Calculated properties

AlO4V (Cc, monoclinic) by r2SCAN → magnetic moment 0.00 μB/formula unit